crystal, symmetry, theory, states at the Fermi level [per eV per atom]
Co8NiSi4B2, I-42m, r2SCAN meta-GGA, 0.28
tetragonal La2RhIr3Sb4, "P-4m2, no. 115", r2SCAN meta-GGA, 0.56
monoclinic La3PTe2, "C2/c, no. 15", r²SCAN+rVV10, 0.48
monoclinic Ti2FeGe2, "C2/m, no. 12", r2SCAN meta-GGA, 0.49